Calculated properties

crystal	space group	system	functional	result
Ba8In3	Pm-3m, cubic	-	DFT-r2SCAN	interband ε2 (0.5 eV) 14; interband ε2 (0.75 eV) 11; interband ε2 (1 eV) 24; interband ε2 (1.25 eV) 24; interband ε2 (1.5 eV) 18; interband ε2 (2 eV) 6.7
Cs2NaVCl6	Fm-3m, cubic	-	r2SCAN+U+rVV10 and HSE06	electronic permittivity 2.93; ionic permittivity 3.19; refractive index 1.71; birefringence 0.000; reflectance below the gap 0.069; electronic polarisability 25.2 Å³ per formula unit
C6H4S4	P21/c, monoclinic	P = 4.5 GPa	HSE06+D3(BJ)	mean electron mass 0.97 electron masses
meyerhofferite (CaB3O3(OH)5·H2O)	-	(010) slab, outermost layer H, subsurface O2H	r2SCAN+rVV10	outer atoms move out from slab middle (H) 0.19 Å
SrBi2SnS5	P3m1, trigonal	gap: own, wavelength: 365, period: 100, width: 30, height: 150	r2SCAN, with independent particles	film's refractive index n at 365 nm 3.91; film's extinction coefficient k at 365 nm 2.23
SrCaTe2	R-3m, rhombohedral	-	r2SCAN+rVV10	percent change of axes for 1 percent of volume (a) 0.34; percent change of axes for 1 percent of volume (c) 0.32
Sc2InGaO6	P-3m1, trigonal	[0001] axis strained uniaxially by -1%	SG4	lowest optical phonon at the zone centre (negative if imaginary) 68.93 cm⁻¹
Li2Pt3B	P4332, cubic	-	DFT-r2SCAN	density 12.95 g/cm³; cohesive energy 5.00 eV/atom; states at Fermi level 0.303 per eV per atom